[PET-MAD-S 1.6+D3(BJ) (machine-learned potential)] C3BrN (P21/m, No. 11): unit cell volume (10 atoms) = 190.4 Å³